[r2SCAN+rVV10] KYSiSe₄ [P2₁]: volume of the unit cell = 383.7 Å³, number of atoms in the cell = 14, volume per atom = 27.41 Å³
[r2SCAN+rVV10] Cd₂Br₃Cl [R-3m]: volume of the unit cell (hexagonal axes, 36 atoms) = 1004 Å³, volume per atom = 27.88 Å³